According to DFT-HSE06, Si on C's site next to vanadium (V, which isn't a vacancy) on Si's site in 4H-SiC (P63mc) (remark: shallow levels aren't counted) has a highest stable charge state q_max of 3 e and a most negative stable charge state of -1 e.
According to DFT (LDA), the CdMg2N2(110) surface (I4/mmm) (4.4 Å film) has a surface EA of 3.8 eV.
At the DFT-r2SCAN level, the (10-10) surface of Os3B4 (P63/mmc) shows a surface energy γ of 2.9 J/m².
At the r2SCAN+U level, GeMoO6Ti (P-31c) (at 300 K) shows an a-axis κ_ph within one 100 nm crystallite of 6.2 W/(m·K), a b-axis lattice thermal conductivity of a single 100 nm grain of 6.2 W/(m·K) and a lattice thermal conductivity along the c axis within a single 100 nm grain of 6.6 W/(m·K).
At the DFT-r2SCAN level, the LaS3Y(10-1) surface (P21/m) (outermost layer S (out of LaS), subsurface S, Y, La (out of LaS) and S) shows a surface energy γ of 0.8 J/m².
According to DFT-r2SCAN, Mg3Pt2Zn4 (P-3m1) has a N(E_F) of 0.24 per eV per atom.
At the DFT-r2SCAN level, Ba8Sr2Zn (Immm) shows a NN Ba–Zn separation of 3.37 Å and a NN Ba–Sr separation of 4.23 Å.
According to r2SCAN+rVV10, Cu3Au(111) grown on lanthanum oxyselenide (0001) has a closest atomic contact across the interface of 2.05 Å and a potential step due to the interface dipole of 1.70 eV.
According to DFT-r2SCAN, Ga2Mn6N (P4/mmm) has an interband contribution to ε_2 at 3 eV of 15 and an interband contribution to ε_2 at 5 eV of 8.4.
At the r2SCAN+rVV10 level, C7H7NO5 (P21/c) shows a calculated E_g of 3.6 eV.
At the harmonic phonons (r2SCAN+U, with PBEsol+U's Born charges) level, KO6U2 (P4mm) shows a minimum Γ-point optical phonon frequency using r2SCAN with a Hubbard U correction (imaginary modes negative) of 66 cm^-1, a highest zone-centre mode frequency from r²SCAN+U, neglecting LO–TO splitting of 753 cm^-1, a minimum phonon frequency over cell-doubling q-points calculated with r2SCAN+U (negative values indicate imaginary modes) of -137 cm^-1, a lowest phonon frequency ω_min in r2SCAN+U (negative if imaginary, otherwise set to 0) of -137 cm^-1 and a maximum phonon frequency (r2SCAN+U) of 839 cm^-1.
At the py-sc-fermi, on r2SCAN's energies with HSE06's band edges level, ordered Mg0.5Hg0.5Se (I-42d) (put: acceptor, on: anion, density: 19, kelvin: 700, level: hse06-edges) shows a log10 of the free hole concentration in cm⁻³ at 700 K of 13.0 and an electron chemical potential at 700 K measured from the top of the valence band of 1.01 eV.